La2O(CN2)2 in C2/c by GW (G₀W₀@r²SCAN) → QP weight at the VBM 0.78, quasiparticle weight at the conduction band minimum 0.81
Ti4Pd3Zn2 in P-3m1 by r2SCAN → perceptual lightness L* 77, a* 3, b* (CIELAB color) 3, CIELAB chroma 4
CaLaBi in I4/mmm by r²SCAN+rVV10 → bulk modulus B_0 39 GPa
Zr5Pd5Cu2Au8 in P2/c by r2SCAN → ΔH_f -0.61 eV/atom
Rb2Ba2NpO6 in C2/m by r2SCAN → magnetisation μ_0M 0.048 T
Ge4Se9 in Pca2_1 by r²SCAN+rVV10 → equilibrium crystal shape (ECS) elongation 1.28
P63cm YInO3(10-10) on F-43m ZnTe(100) by r²SCAN+rVV10 → ideal work of separation 1.09 J/m^2, closest atomic contact across the interface 1.99 Å, interface dipole (ID) -1.35 eV
Nb2Si2O8(SO4) in Cc by r2SCAN (remark: signs depend on the cell's orientation) → d11 coefficient 2.2 pC/N, d12 coefficient 0.0 pC/N, d13 coefficient -2.4 pC/N, d15 coefficient -0.9 pC/N, d24 coefficient 4.8 pC/N, d26 coefficient 2.4 pC/N